Calculations on VInO3 (space group Pnma) (start: r²SCAN) with spin-polarised G0W0 from r2SCAN (with r2SCAN+U's spin-orbit coupling added) yield a CBM spin splitting (G0W0+SOC, r²SCAN starting point) of 0.00 eV and an E(lowest empty d) − E_CBM (G₀W₀/r²SCAN + SOC) of 0.58 eV.